Computed values

* PtCoNiAl3 (space group P4mm): DFT (PBE) unit-cell volume (Z = 1) 76.79 Å³, volume per atom 12.80 Å³
* ZnPO3 (space group R3): PBE+D3 volume of the conventional unit cell (hexagonal axes) 412.3 Å³, number of formula units Z 6
* MnFe2Ni3 (space group Pmmm): DFT (PBEsol) unit cell volume (6 atoms) 64.31 Å³
* HfMoN2 (space group C2/m): r2SCAN meta-GGA conventional cell volume 171.2 Å³, number of atoms in the cell 16, volume per atom 10.70 Å³
* Fe2Co3Pt7Cu2 (space group P4mm): SevenNet-0 (machine-learned potential) conventional cell volume (14 atoms) 191.6 Å³, volume per atom 13.69 Å³
* Rb3NbSe4 (space group I-43m): PET-OMat-S (machine-learned potential) unit cell volume 606.8 Å³, number of atoms in the cell 16
* CaZrO3 (space group I4/mcm): rigid-ion Morse (force field) conventional cell volume 267.0 Å³, number of atoms in the cell 20
* YSc2Ga3N6 (space group P-3m1): DFT (PBEsol) unit cell volume 129.6 Å³, number of atoms in the cell 12, volume per atom 10.80 Å³
* Rb4HCl2F (space group P2/m): r²SCAN+rVV10 unit-cell volume 232.0 Å³, number of atoms in the cell 8
* Ti3Bi (space group P6_3/mmc): PET-OMAD-S (machine-learned potential) volume of the unit cell (Z = 2) 144.2 Å³
* Zr2TiRh3 (space group Immm): DFT (PBEsol) unit cell volume 199.2 Å³, number of atoms in the cell 12, volume per atom 16.60 Å³
* NaLi2MnO4 (space group Pmn2_1): r²SCAN+U unit cell volume 181.0 Å³, number of atoms in the cell 16
* LaFeO2S (space group P4/mmm): SevenNet-l3i5 (machine-learned potential) volume of the conventional unit cell 73.78 Å³, number of atoms in the cell 5
* MgRhSi2 (space group P2_1/m): HSE06 hybrid DFT cell volume V (8 atoms) 127.4 Å³
* Hf3Mn2Co7 (space group R-3m): r2SCAN meta-GGA unit cell volume (hexagonal axes) 487.8 Å³, number of formula units Z 3
* TiO (space group P-62m): DFT-LDA volume of the conventional unit cell (Z = 3) 58.79 Å³
* LaAuSe (space group P6_3/mmc): r²SCAN+rVV10 conventional cell volume (6 atoms) 146.8 Å³
* 3C-SiC (space group F-43m): Tersoff (force field) volume of the conventional unit cell 80.68 Å³, number of atoms in the cell 8
* CaRuO3 (space group Imma): MACE-MPA-0 (machine-learned potential) unit cell volume (Z = 4) 236.3 Å³
* NbVC (space group P3m1): r2SCAN meta-GGA cell volume (3 atoms) 37.50 Å³
* KNiO2 (space group Pmmn): r²SCAN+U unit cell volume (Z = 2) 111.9 Å³, volume per atom 13.99 Å³
* delafossite LaCuO2: PET-MAD-S 1.6+D3(BJ) (machine-learned potential) volume of the conventional unit cell (hexagonal axes, 12 atoms) 213.1 Å³
* BiAlO3 (space group Cm): optB86b-vdW unit cell volume 119.2 Å³, number of atoms in the cell 10
* Hg2Zn2SSe3 (space group R3m): optPBE-vdW unit-cell volume (hexagonal axes) 636.3 Å³, number of formula units Z 3, volume per atom 26.51 Å³